First-principles data

PdRhTe$_2$ in #164 was studied in r2SCAN+rVV10, where its mean atomic volume equals 20.7 Å^3/atom. Rb$_2$Mo$_3$As$_3$ in #187 was studied in r2SCAN+rVV10, where its formation energy equals -0.41 eV/atom. Co$_2$Ni$_2$Cu in #166 was studied in r2SCAN+rVV10, where its magnetic moment equals 1.01 μB per atom. marcasite-type FeSe2 in Pnnm (-1% uniaxial strain along [001]) was studied in GLLB-SC, where its calculated bandgap equals 0.80 eV. In the lab, unstrained FeSe2 (orthorhombic, Pnnm) shows a band gap of 1.0 eV.